Calculated properties

LDA run on AsCo2 in P4/nmm, tetragonal (remark: other calculations of this phase find no net moment) finished: net magnetic moment per f.u. = 0.66 Bohr magnetons
r2SCAN+rVV10 run on Bi2Nb3Rh2 in I4/mmm, tetragonal finished: magnetic moment = 0.00 μB/formula unit
r²SCAN run on YMn2GeSi in I4mm finished: total magnetic moment = 0.00 μB/formula unit
HSE run on Ba7AgCu8Si16O48 in P1 (remark: the magnetic order is undecided) finished: net moment per formula unit = 1.00 μB
r2SCAN+D4 run on Sb2Se5Te in Cmcm, orthorhombic finished: net magnetic moment = 0.00 μB per formula unit
r²SCAN run on millerite (NiS) in R3m, rhombohedral finished: total spin moment = 0.00 μB per formula unit
GGA-PBE run on Cs2Pt3S4 in Fmmm, orthorhombic finished: total spin moment = 0.00 μB/formula unit
HSE run on CuO6TaW in P-42_1m, tetragonal finished: magnetic moment = 0.00 μB/formula unit
r2SCAN+rVV10 run on Cl2CsLi in P4/nmm, tetragonal finished: total magnetic moment = 0.00 μB per formula unit
r²SCAN run on Hf5Ge3 in P63/mcm finished: net moment = 0.00 μB/formula unit
r2SCAN+D4 run on Mo2Zr Laves phase finished: total magnetic moment per formula unit = 0.00 μB
r²SCAN run on Os5Cu3 in P-6m2 finished: total spin moment = 0.00 μB per formula unit
r²SCAN run on VAg20Au15 in Pmm2 finished: magnetic moment = 3.51 μB per formula unit
r²SCAN run on TiFeNi2 in I4/mmm (remark: doubtful; another spin order may be lower) finished: M_tot = 2.53 μB per formula unit
PBEsol+SOC run on CGa2Mn2Y in P4/mmm, tetragonal (remark: other calculations of this phase find no net moment) finished: magnetic moment = 1.97 μB/formula unit
revTPSS run on K2O2Zn in I4/mmm, tetragonal finished: net magnetic moment per f.u. = 0.00 Bohr magnetons
r²SCAN run on RaPuO4(OH)·H2O in P-1 finished: magnetic moment = 0.00 μB/formula unit
r²SCAN run on Co4Mo3Sn2 in P-3m1, trigonal (remark: another spin order may be lower) finished: magnetic moment per formula unit = 7.28 μB
vdW-DF-cx run on Si3U in Pm-3m, cubic finished: net magnetic moment per f.u. = 0.00 Bohr magnetons
GGA-PBE run on MnPtSb in F-43m finished: magnetic moment = 4.04 μB per formula unit
r²SCAN run on Ga2Li2Ni in R-3m, rhombohedral finished: magnetic moment per formula unit = 0.00 μB
r2SCAN+rVV10 run on LiMnNaSe2 in P3m1, trigonal finished: magnetic moment per formula unit = 0.00 μB
GGA-PBEsol run on B4Mn2Zr in Imm2, orthorhombic (remark: doubtful: it relaxed to a cell whose proportions differ from the given one's by over 8%; another spin order may be lower) finished: magnetic moment = 2.55 μB/formula unit
r2SCAN+rVV10 run on MnPtAgPb in F-43m (remark: another spin order may be lower) finished: magnetic moment = 4.48 μB/formula unit